First-principles data

| Crystal | Symmetry | Functional | Result |
|---|---|---|---|
| Mg₄Sb₂N | I4/mmm | TM | unit-cell volume 265.6 Å³; number of atoms in the cell 14 |
| Li₂AgAsSe₂S₂ | Fmm2 | HSE06 hybrid DFT | unit cell volume (Z = 4) 721.3 Å³; volume per atom 22.54 Å³ |
| Rb₂Cs₂ThO₄ | C2/m | SevenNet-l3i5 (machine-learned potential) | unit cell volume (Z = 2) 482.1 Å³ |
| Au₃SnBi₂ | I4/mmm | OFR2 | unit-cell volume 290.0 Å³; number of atoms in the cell 12 |
| InAlP₂ | Pmc2₁ | PET-MAD-S 1.6+D3(BJ) (machine-learned potential) | unit cell volume 181.2 Å³; number of formula units Z 2; volume per atom 22.64 Å³ |
| LiTi₄N₄ | I4/m | r2SCAN+rVV10 | volume of the unit cell 187.9 Å³; number of atoms in the cell 18 |
| half-Heusler TiPtSn | F-43m | B3LYP | cell volume (12 atoms) 243.5 Å³ |
| RuTi₂ | I4/mmm | GAM | volume of the conventional unit cell (6 atoms) 91.90 Å³; volume per atom 15.32 Å³ |
| hafnium oxysulfide | P2₁3 | HSE06 hybrid DFT | unit cell volume (12 atoms) 183.0 Å³ |
| La₃MgN | P4/mmm | WC | unit cell volume 130.5 Å³; number of atoms in the cell 5 |
| sodium tetrathiophosphate | P-42₁c | DFT (PBEsol) | cell volume V (Z = 2) 334.1 Å³ |
| InGa₅AlP₇ | R3m | r2SCAN0+SOC | conventional cell volume (hexagonal axes) 874.1 Å³; number of formula units Z 3 |
| RuNbN | P3m1 | DFT (PBEsol) | unit cell volume (3 atoms) 37.50 Å³ |
| InSbO3 | R3m | SevenNet-0 (machine-learned potential) | conventional cell volume (hexagonal axes) 247.5 Å³; number of formula units Z 3 |
| Rb2ZnSnTe4 | I-42m | HSE06 hybrid DFT | volume of the conventional unit cell 582.5 Å³; number of atoms in the cell 16 |
| WMoGe₂Si₂ | P1 | DFT (PBE) | unit cell volume 87.09 Å³; number of formula units Z 1; volume per atom 14.51 Å³ |
| ErCuO₂ | P6₃/mmc | HSE06 hybrid DFT | volume of the unit cell (8 atoms) 119.3 Å³ |
| Tm3Ni4Ge4 | Immm | DFT (PBE) | conventional cell volume 372.9 Å³; number of atoms in the cell 22 |
| HfTe | I41md | SOGGA11 | cell volume (Z = 4) 192.2 Å³ |
| AcAlO₃ | Pm-3m | HSEsol | unit cell volume (Z = 1) 55.90 Å³ |
| RbInPu₂Br₈ | P2/m | r2SCAN+rVV10 | cell volume 456.1 Å³; number of formula units Z 1 |
| Pt7Ge2Si2 | P3m1 | DFT (PBEsol) | volume of the conventional unit cell (11 atoms) 176.2 Å³; volume per atom 16.02 Å³ |
| LaCuAgGe₂ | I-4m2 | r2SCAN+rVV10 | conventional cell volume (Z = 2) 193.9 Å³ |
| BeHgZn₂S₄ | I-42m | r2SCAN meta-GGA | unit cell volume 310.3 Å³; number of formula units Z 2; volume per atom 19.40 Å³ |
| cadmium germanium nitride | I-42d | r2SCAN meta-GGA | unit cell volume (Z = 4) 209.4 Å³; volume per atom 13.09 Å³ |
| Ra₂EuWO₆ | Fm-3m | r2SCAN meta-GGA | unit cell volume 643.6 Å³; number of formula units Z 4 |
| bismuth scandium oxide | R3c | DFT (PBEsol) | cell volume V (hexagonal axes, 30 atoms) 404.2 Å³ |
| Fe₃Al₂Si₃ | P-1 | r2SCAN meta-GGA | unit cell volume (16 atoms) 191.4 Å³ |
| MgCd2Be2Te5 | I-4m2 | mBEEF | cell volume V (Z = 2) 588.2 Å³; volume per atom 29.41 Å³ |
| SrLiAs | P63/mmc | WC | conventional cell volume (6 atoms) 139.8 Å³ |
| RuGe₄P₄ | P1 | r2SCAN meta-GGA | unit cell volume 163.3 Å³; number of formula units Z 1 |
| Al2InGaNSb3 | Amm2 | r2SCAN meta-GGA | unit cell volume 440.8 Å³; number of formula units Z 2 |